Calculations on triclinic Zn4Pb2Ba4B14O31 [P1, triclinic] with DFT-r2SCAN yield a C45 of 2.0 GPa, a C46 of 4.1 GPa and a C56 of -3.5 GPa. With DFT-r2SCAN, we obtain for trigonal TiHf2Sr3O9 [P-3m1, trigonal] a C11 of 305 GPa, a C12 of 115 GPa, a C13 of 116 GPa, a C33 of 305 GPa, a C44 of 114 GPa and a C14 of -10.6 GPa.